Calculated properties

| formula | space group | method | volume of the unit cell (6 atoms) [Å³] | volume per atom [Å³] |
|---|---|---|---|---|
| CaMoB4 | P6/mmm | DFT (r2SCAN) | 60.15 | 10.02 |